DFT results

With non-SCC DFTB+LJ (tight binding), we obtain for Si5C3 (space group P-43m) a volume of the unit cell of 128.7 Å³ and a number of formula units Z of 1. Calculations on tetragonal BTO with DFT-PBE yield a cell volume (5 atoms) of 68.08 Å³. Calculations on anti-Ruddlesden-Popper Sr4P2O with r²SCAN+rVV10 yield a conventional cell volume of 364.8 Å³, a number of formula units Z of 2 and a volume per atom of 26.06 Å³. With PET-OMat-S (machine-learned potential), we obtain for Y6AuAg5 (space group P2/m) a conventional cell volume (12 atoms) of 288.4 Å³. With rSCAN, we obtain for Nb6NiAu (space group Pm-3) a cell volume (Z = 1) of 135.9 Å³. With DFT-PBEsol, we obtain for Y5CN4 (space group I4/m) a unit-cell volume of 292.0 Å³ and a number of atoms in the cell of 20. Calculations on Li8BaSrB4O12 (space group Cmmm) with MACE-MPA-0 (machine-learned potential) yield a unit cell volume of 599.9 Å³ and a number of formula units Z of 2. With DFT (r2SCAN), we obtain for Ca3Ni8Au (space group R3m) a conventional cell volume (hexagonal axes, Z = 3) of 518.4 Å³ and a volume per atom of 14.40 Å³. With DFT (r2SCAN), we obtain for Li2MgIn (space group Fm-3m) a cell volume V of 297.4 Å³, a number of atoms in the cell of 16 and a volume per atom of 18.59 Å³. With r²SCAN+rVV10, we obtain for MgScCoNi3 (space group R3m) a unit cell volume (hexagonal axes) of 236.4 Å³, a number of formula units Z of 3 and a volume per atom of 13.13 Å³. Calculations on SrHgZn (space group P6_3/mmc) with DFT (r2SCAN) yield a unit cell volume (6 atoms) of 160.3 Å³. Calculations on UIrSi2 (space group Immm) with DFT (r2SCAN) (remark: doubtful) yield a volume of the unit cell of 572.9 Å³, a number of atoms in the cell of 32 and a volume per atom of 17.90 Å³.